DFT results

## M'-type lutetium orthotantalate(010) surface
r2SCAN meta-GGA results
surface energy: 0.8 J m⁻²

## LiBrF4(001) surface [P4/nmm]
r2SCAN+rVV10 results
surface energy: 0.1 J m⁻²

## YCo2B2C [I4/mmm], (114) surface
r2SCAN meta-GGA results
surface energy: 2.1 J m⁻²

## LaBi11AuTa3O28(100) surface [P1]
r2SCAN meta-GGA results
surface energy: 0.6 J m⁻²